DFT (r2SCAN) gives CaPdCd (space group Pnma) an unscreened plasma frequency of 4.8 eV, a root mean square electron velocity on the Fermi surface of 0.69 ×10⁶ m/s, a DOS at E_F summed over both spin channels of 0.41 per eV per atom, an electron-phonon interaction constant λ_el-ph of 0.21, a transport electron-phonon coupling constant of 0.21 and a phonon energy at 50% of the integrated transport EPC strength λ_tr of 11 meV.
DFT-PBEsol predicts that K4TlF5 (space group I4) has a bulk elastic modulus of 34 GPa.